According to HSE06 hybrid DFT, CaMnRhP2 (I-4m2, no. 119) has a lowest zone-center optical phonon frequency (negative if imaginary) of 182.1 cm-1. According to r2SCAN meta-GGA, low-temperature Ag7PS6 argyrodite has a r2SCAN band gap without spin-orbit coupling of 1.34 eV. According to r2SCAN meta-GGA, Ca5MgS6 (C2/m, no. 12) has a lowest zone-center optical phonon frequency (negative if imaginary) of 147.4 cm-1, an average high-frequency dielectric constant of 4.664 and a directionally averaged long-wavelength refractive index of 2.160. At the r²SCAN+D3(BJ) level, HfTiVTe6 (P3m1, no. 156) ((0001)-plane biaxial strain: +0.8%) shows a magnetic moment per atom of 0.15 μ_B/atom. According to r²SCAN shifted to the HSE06 gap, RbTlPbF4 (I4mm) has a long-wavelength index of refraction of 1.81, a clamped-ion dielectric permittivity ε(∞) of 3.26, a refractive index n (λ = 589 nm) of 1.86, a static electronic birefringence of 0.003, a birefringence Δn at 589 nm of 0.002 and an Abbe coefficient of 21. According to r2SCAN meta-GGA, Eu2GaO3F (P4/nmm, no. 129) has an avg. Bader charge (Eu) of 1.58 e, an avg. Bader charge (Ga) of 1.93 e, an avg. Bader charge (O) of -1.41 e and an avg. Bader charge (F) of -0.88 e. According to r²SCAN+D4, Na3TeF (Pm-3m, no. 221) (under an applied pressure of 6 GPa) has a static dielectric constant κ of 6.9. At the vdW-DF2 level, MnFe7 (I4/mmm) shows a N(E) within ~0.2 eV of E_F of 0.815 states/eV per atom, a spin polarization near the Fermi level of 37.99 % and a largest on-site spin moment of 2.321 Bohr magnetons. At the r²SCAN+rVV10 with HSE06 band edges level, the Zn vacancy (V_{Zn}) in ordered Cd0.25Zn0.75Se (Amm2, no. 38) (2a (0, 0, 0.5), allowed μ_i giving the lowest defect ΔH_f) (remark: further charges may be stable) shows a formation energy E_f of the defect with charge +2 for a Fermi level at the top of the valence band of 1.87 eV, a formation energy E_f of the defect with charge 0 for a Fermi level at the top of the valence band of 2.28 eV, a formation energy E_f of the defect with charge -1 for a Fermi level at the top of the valence band of 2.34 eV and a formation energy E_f of the defect with charge -2 for a Fermi level at the top of the valence band of 3.10 eV. According to HSE06 + spin-orbit coupling, conduction electrons in ordered GeSe0.2S0.8 (C2/m, no. 12) has a thermopower at 900 K for a doping level of 1e+18 cm⁻³ of 55 uV/K, a thermopower at 900 K for a doping level of 1e+19 cm⁻³ of -73 uV/K, a thermopower at 900 K for a doping level of 1e+20 cm⁻³ of -203 uV/K and a thermopower at 900 K for a doping level of 1e+21 cm⁻³ of -89 uV/K. At the r²SCAN+rVV10 level, Gd2SnAt2 (P-3m1, no. 164) shows a mean atomic volume of 37.4 Å3/atom. According to r²SCAN shifted to the HSE06 gap, AgCu2PSe4 (I-42m, no. 121) has a calculated excess of the optical onset over the energy gap of 0.08 eV, a direct absorption edge (α = 10 μm⁻¹) of 1.99 eV, an α_direct at λ = 589 nm of 16 per μm and a photovoltaic efficiency limit of a 0.5 μm film from direct optical transitions of 30.7 %.